Simulation summary

## LiFePO4 (LFP) (space group I-4, No. 82)
DFT (PBE) results
remark: another spin order may be lower
magnetic moment per formula unit: 4.00 μB

## Cs2AuCl4 (space group P-1, No. 2)
rev-vdW-DF2 results
magnetic moment per formula unit: 0.00 μB

## AgFeV2O7 (space group P-1, No. 2)
r2SCAN+U results
magnetic moment: 0.00 μB per formula unit

## Dy5Ir6Sb6 (space group Im-3m, No. 229)
DFT (PBE) results
remark: 4f moments left out
magnetic moment per formula unit: 0.00 μB

## L12 TaCo3 (space group Pm-3m)
DFT (r2SCAN) results
total magnetic moment: 1.82 μB per formula unit

## Ag3Si3AsH3I3 (space group P-1)
DFT (r2SCAN) results
net moment: 0.00 μB/formula unit

## Sr2IrO2S2 (space group Imm2, No. 44)
vdW-DF-C09 results
magnetic moment per formula unit: 0.00 μB

## Co2Pt2Rh3 (space group Cm)
DFT (r2SCAN) results
remark: another spin order may be lower
net magnetic moment: 6.61 μB per formula unit

## LaCo4Ga6 (space group P-6m2, No. 187)
DFT (r2SCAN) results
total spin moment per formula unit: 0.00 μB

## BaMn3Co8Ge3As2 (space group P4/nmm, No. 129)
DFT (r2SCAN) results
remark: the magnetic order is undecided
magnetic moment: 16.19 μB/formula unit

## CeNi4B (space group P6/mmm, No. 191)
DFT (r2SCAN) results
remark: the magnetic order is undecided
magnetic moment: 0.14 μB per formula unit

## WNb2VO8 (space group Pm, No. 6)
DFT (r2SCAN) results
remark: another spin order may be lower
total spin moment per formula unit: 2.62 μB